Zr$_{3}$S$_{5}$Se (P1), bromine-for-selenium substitution ($\mathrm{Br_{Se}}$), 1 in every 4 substituted by SG4 (remark: doubtful: it includes the strain energy of another functional's geometry) => ΔE$_{sub}$ -0.52 eV
Sc$_{2}$CuSe$_{4}$ (I4$_{1}$/amd), bromine-for-selenium substitution ($\mathrm{Br_{Se}}$), 1 in every 16 substituted by PET-MAD-S 1.6 (machine-learned potential) => ΔE$_{sub}$ -1.30 eV
Ca$_{3}$PtZn$_{8}$ (R-3m), silver-for-zinc substitution ($\mathrm{Ag_{Zn}}$) (6-fold site), 1 in every 32 substituted by r²SCAN+SOC (remark: doubtful: it includes the strain energy of another functional's geometry) => ΔE$_{sub}$ 0.14 eV
Rb$_{3}$NaMo$_{2}$O$_{8}$ (P-3m1), tantalum-for-molybdenum substitution ($\mathrm{Ta_{Mo}}$), 1 in every 6 substituted by WC (remark: doubtful: it includes the strain energy of another functional's geometry) => ΔE$_{sub}$ 0.55 eV
TiIrSi (P31m), manganese-for-titanium substitution ($\mathrm{Mn_{Ti}}$), 1 in every 9 substituted by GGA-PBEsol => ΔE$_{sub}$ 1.74 eV
TaNi3 (P63/mmc), Nb substituting for Ta, 1 in 6 by optB88-vdW (remark: doubtful: it includes the strain energy of another functional's geometry) => ΔE$_{sub}$ 0.26 eV
VMo$_{7}$ (P4/mmm), tungsten-for-molybdenum substitution ($\mathrm{W_{Mo}}$) (site 2 of 4), 1 in every 28 substituted by GGA-PBEsol => ΔE$_{sub}$ -0.02 eV
stannite Cu$_{2}$ZnSiTe$_{4}$, titanium-for-zinc substitution ($\mathrm{Ti_{Zn}}$), 1 in every 5 substituted by r²SCAN+D3(BJ)-ATM => ΔE$_{sub}$ 0.21 eV
Rh5Ge7 (I4mm), Pb substituting for Ge (site 1 of 3), 1 in 21 by PET-OMat-S (machine-learned potential) => ΔE$_{sub}$ 1.00 eV
RbTlS$_{5}$ (Cm), tellurium-for-sulfur substitution ($\mathrm{Te_{S}}$) (site 3 of 3), 1 in every 20 substituted by optPBE-vdW (remark: doubtful: it includes the strain energy of another functional's geometry) => ΔE$_{sub}$ 0.34 eV
Sc$_{2}$In$_{3}$Ga$_{3}$N$_{8}$ (P3m1), boron-for-gallium substitution ($\mathrm{B_{Ga}}$) (site 1 of 3), 1 in every 12 substituted by r²SCAN => ΔE$_{sub}$ 1.03 eV